First-principles data

Formula, Symmetry, Method, Remark, Result
2H-Ag, -, DFT (PBE), -, volume of the unit cell 35.71 Å³; number of atoms in the cell 2
NaTlTe2, P-6m2, SCAN+rVV10, -, unit-cell volume (4 atoms) 138.9 Å³
CaCoNiSi2, P42/mmc, DFT (PBEsol), -, conventional cell volume (Z = 2) 146.9 Å³; volume per atom 14.69 Å³
Fe2Bi2O7, C2/m, DFT (r2SCAN), doubtful, unit cell volume (22 atoms) 331.7 Å³; volume per atom 15.08 Å³